Formula, Space group, Theory, Remark, Total spin moment per formula unit [μB]
RuSn₇Ba₂₄O₄₀, "C2, no. 5", DFT-r2SCAN, the magnetic order is undecided, 2.00
Y₂Na₂B₂TeO₁₀, "P2₁/c, no. 14", r2SCAN+rVV10, -, 0.00
CsNb9S18, P-6m2, DFT-r2SCAN, the magnetic order is undecided, 1.97
CoRh₂Mo₃, "P6̄m2, no. 187", mBEEF, another spin order may be lower, 0.97
Pt₂CoFeO₆, "Cmmm, no. 65", LDA+SOC, another spin order may be lower, 4.90
Tl₃SiTe₃, "P1̄, no. 2", DFT-r2SCAN, -, 0.00
GaFeLi₂O₄, "I4̄2m, no. 121", DFT-HSE06, -, 0.00
CrYTeO₆, "P3̄1c, no. 163", DFT-r2SCAN, -, 0.00